Crystal; Space group; Case; Theory; Remark; Result
Ni3Mn2Ti(PO4)6; P1; -; r²SCAN+U; -; "average partial charge on nickel by Bader partitioning 1.48 e; average partial charge on manganese by Bader partitioning 1.94 e; average partial charge on titanium by Bader partitioning 2.46 e; average partial charge on phosphorus by Bader partitioning 3.89 e; average partial charge on oxygen by Bader partitioning -1.42 e"
Cu3AlGa2O6; C2/m; -; DFT (r2SCAN); -; V/N 11 Å^3/atom
monoclinic LuMnF7; P21/m; -; r²SCAN+U; -; "average partial charge on lutetium by Bader partitioning 2.43 e; average partial charge on manganese by Bader partitioning 2.32 e; average partial charge on fluorine by Bader partitioning -0.68 e"
K2SrNi(NO2)6; Fm-3; -; r²SCAN+U; -; "site-resolved magnetic moment (Ni) 1.59 Bohr magnetons; site-resolved magnetic moment (N) 0.03 Bohr magnetons"
hexagonal BaCuBi; P-6m2; -; r²SCAN+rVV10; -; theoretical Eg^SOC 0.00 eV
monoclinic AgAlSeTe; Cc; -; rev-vdW-DF2; -; ΔHf -0.5 eV atom⁻¹
rhombohedral ordered AlAs0.2Sb0.8; R3m; at 1.5 GPa; DFT-PBEsol; -; "lowest zone-center optical phonon frequency (negative if imaginary) 36.42 1/cm; lattice thermal conductivity at 300 K, averaged over x, y and z 24.54 W/m-K; lattice thermal conductivity κ⊥ (normal to c) at 300 K 26.20 W/m-K; isotopically pure lattice thermal conductivity κ_pure at 300 K, averaged over x, y and z 24.88 W/m-K"
ZnAl2O4 spinel; Fd-3m; at 600 K; DFT (r2SCAN); -; "κL 13 W/m-K; lattice thermal conductivity κ_pure of isotopically pure material 13 W/m-K; lattice thermal conductivity at a grain size of 100 nm 8.8 W/m-K; lattice heat diffusivity 3.2 mm²/s; isochoric volumetric heat capacity 3.94 MJ/(m³ K); mode-heat-capacity-weighted average anharmonic linewidth as a percentage of frequency 2.0"
RbIBr2; R-3m; -; hybrid DFT (HSE06); -; theoretical energy gap 3.1 eV
YRuAl3; Pm-3m; -; DFT (r2SCAN); -; "ε2^inter(3 eV) 13; ε2^inter(5 eV) 12"
tetragonal YCu6Ge2; P4/mmm; -; DFT (r2SCAN); -; "volume-specific absorption cross-section σ_abs/V of a small sphere in H₂O (400–700 nm) 21 μm²/μm³; volume-specific absorption cross-section σ_abs/V of a small sphere in H₂O (700–1350 nm) 5.5 μm²/μm³"
monoclinic CaS2O5; C2/c; -; DFT-PBEsol; doubtful; directionally averaged hole effective mass (harmonic mean) 5.002 m₀
BaLa2O2; I4/mmm; -; BLYP; doubtful: it relaxed to a cell whose proportions differ from the given one's by over 8%; ΔHf -2.3 eV atom⁻¹
trigonal CdThI6; P-31m; -; r²SCAN+rVV10; -; "main component Vzz of the EFG tensor at I 22.3 ×10²¹ V/m²; (Vxx − Vyy)/Vzz at the I site 0.92; I NQCC (absolute value) 371 MHz; highest-frequency I NQR line 99.3 MHz"
monoclinic sulphur trioxide (SO3); P21/c; +3% biaxial strain in the (001) plane; r²SCAN+D3(BJ); -; "maximum first-shell bond length around oxygen 1.633 angstrom; relative change in the (001) interplanar spacing -1.483 %"
orthorhombic Ba5Sc6O14; Cmc21; interstitial Ag (Ag_{i}); r²SCAN, against HSE06's band edges; -; "donor ionization energy 1.74 eV; depth of the deepest CTL from the closest band edge 1.74 eV; defect acceptor level above the valence band edge 3.32 eV"
trigonal Zn6S3Se2Te; P31m; -; AM05+U; -; theoretical energy gap 1.4 eV
monoclinic ordered SrSe0.25S0.75; C2/m; N replacing Se (N_{Se}); hybrid DFT (HSE06); -; "(+1/0) charge transition level above the VBM 0.77 eV; (+1/0) charge transition level below the CBM 2.51 eV; (0/−1) charge transition level above the VBM 1.69 eV; (0/−1) charge transition level below the CBM 1.59 eV"
orthorhombic La2GeTaN5; Cmc21; -; hybrid DFT (HSE06); -; theoretical energy gap 1.5 eV
tetragonal Ba2Pt3ZnSn4; P-4m2; -; DFT (r2SCAN); -; "ε2^inter(3 eV) 6.2; ε2^inter(5 eV) 7.4"
orthorhombic In3GaN3Sb; Pmm2; -; hybrid DFT (HSE06); -; Debye temperature from elastic wave velocities 290.9 K
hexagonal Fe3Sn; -; copper dissolved at low concentration; DFT (r2SCAN); "it replaces Fe; with a chemical potential of 0.0 eV for the replaced atom"; enthalpy of dissolution of the solute from its elemental form 0.25 eV
triclinic Na2SbO(OH)5; P-1; -; DFT (r2SCAN); -; "shortest O–H distance 0.98 angstrom; shortest Sb–O distance 1.92 angstrom; shortest Na–O distance 2.35 angstrom"
orthorhombic Ba2SiN2; Cmce; -; DFT (r2SCAN); -; "square root of the per-axis mean-square displacement (MSD) of Ba at 298 K 0.106 angstrom; square root of the per-axis mean-square displacement (MSD) of Si at 298 K 0.105 angstrom; square root of the per-axis mean-square displacement (MSD) of N at 298 K 0.119 angstrom"